Cs₂HgSnSe₄ (space group I4̄2m) by r2SCAN+rVV10 → volume 33 A^3/atom
Li₃IrAl₂ (space group P3̄m1) by a learned potential, which relaxed it where DFT didn't → MLIP equilibrium volume V_0 14.21 A^3/atom, MLFF formation energy at the MLFF-optimized geometry -0.444 eV/atom, energy above hull (E_hull) from relaxation with only a machine learning interatomic potential 53 meV atom⁻¹
BaZn₂Si₂ (space group I4/mmm) by GGA-PBEsol → bulk modulus K 71 GPa
TaVMoC₂ (space group R3m) by r²SCAN → DOS near E_F (about ±0.2 eV) 0.614 states/eV per atom, Hill shear modulus 145.0 GPa, VRH-averaged elastic modulus E 370.9 GPa, c11 476.9 GPa, c12 129.8 GPa, c13 212.0 GPa
indium(I) tetrafluoroborate (space group P2₁3) by r²SCAN → net magnetic moment μ 0.0 μ_B/atom
WMo₂S₅ (space group Cm) by r2SCAN+rVV10 → volume 19 A^3/atom
K₂TiSe₃ (space group Cmcm) by HSEsol → E_form -1.4 eV/atom
CrCu₂ZnGa₂ (space group P4/mmm) by r²SCAN → ρ_calc 7.93 g/cm³, energy relative to competing phases 57 meV atom⁻¹, E_coh 3.14 eV/atom, density of states at the Fermi level 0.24 per eV per atom